1. WAu2 in Immm: PBEsol unit cell volume (6 atoms) 97.62 Å³, volume per atom 16.27 Å³
2. monoclinic Ge4N4SO in Cm, monoclinic: r2SCAN conventional cell volume 291.9 Å³, number of formula units Z 2, volume per atom 14.59 Å³
3. Mg(OH)Cl in R3m: r2SCAN unit cell volume (hexagonal axes, Z = 3) 154.1 Å³
4. SmZnSn in P63/mmc: r2SCAN cell volume V (Z = 4) 287.9 Å³, volume per atom 23.99 Å³
5. orthorhombic Fr2PdBr2Cl2 in Cmce, orthorhombic: r2SCAN+rVV10 unit cell volume (Z = 4) 973.0 Å³, volume per atom 34.75 Å³
6. cubic TiCu2Ga in F-43m, cubic: WC unit cell volume (Z = 4) 212.4 Å³, volume per atom 13.27 Å³
7. Cd2CoC10N4O8H14Cl4 in P-1: r2SCAN unit cell volume 529.3 Å³, number of atoms in the cell 43, volume per atom 12.31 Å³
8. 2H delafossite CuYO2: revPBE cell volume V 128.3 Å³, number of atoms in the cell 8, volume per atom 16.04 Å³
9. monoclinic BaSrCaB2O6 in Cm, monoclinic: r2SCAN unit cell volume 291.1 Å³, number of formula units Z 2, volume per atom 13.23 Å³
10. monoclinic LaBiO4 in C2/c, monoclinic: PBEsol cell volume V (Z = 4) 351.7 Å³
11. monoclinic Cs2GeTe3 in C2/m, monoclinic: r2SCAN volume of the unit cell 1177 Å³, number of formula units Z 4
12. VO2(OH) in Cc: r2SCAN+rVV10 conventional cell volume (20 atoms) 190.8 Å³
13. cubic AgCu4Sn in F-43m, cubic: HSE06 unit cell volume (Z = 4) 350.9 Å³
14. trigonal CdHg3Zn4S8 in P3m1, trigonal: Stillinger-Weber (force field) cell volume 356.5 Å³, number of atoms in the cell 16
15. VW6O12 in R3: r2SCAN unit cell volume (hexagonal axes, Z = 3) 731.9 Å³
16. L10 CdPt: HSE06 cell volume V 34.13 Å³, number of formula units Z 1
17. monoclinic SnGeS2 in P21/m, monoclinic: r2SCAN+rVV10 volume of the unit cell (8 atoms) 215.8 Å³, volume per atom 26.98 Å³
18. monoclinic Tl2CoCl2F2 in C2/m, monoclinic: r2SCAN+U+rVV10 unit cell volume (14 atoms) 297.5 Å³
19. MnTe in F-43m: r2SCAN+rVV10 unit cell volume 246.8 Å³, number of formula units Z 4, volume per atom 30.85 Å³
20. cubic Au2CoSn in Fm-3m, cubic: r2SCAN (remark: not the ground state; doubtful) unit-cell volume (Z = 4) 281.7 Å³
21. rhombohedral V6Fe7 in R-3m, rhombohedral: r2SCAN (remark: doubtful) unit cell volume (hexagonal axes) 478.0 Å³, number of atoms in the cell 39, volume per atom 12.26 Å³
22. trigonal TeAs2 in P-3m1, trigonal: rev-vdW-DF2 unit cell volume (Z = 3) 225.3 Å³
23. BaNp4O12 in C2/m: r2SCAN cell volume V (Z = 2) 597.0 Å³, volume per atom 17.56 Å³
24. monoclinic La47Ni15ZnC in Cm, monoclinic: r2SCAN conventional cell volume 3825 Å³, number of formula units Z 2, volume per atom 29.88 Å³